Computed values

Crystal & Symmetry & Method & Closest Ba–In contact distance [Å] & Closest Sr–In contact distance [Å] & First-neighbor distance r(Ba–Ba) [Å] \\
\hline
Ba₅SrIn₃ & P6₃/mcm, no. 193 & r²SCAN & 3.43 & 3.99 & 4.03 \\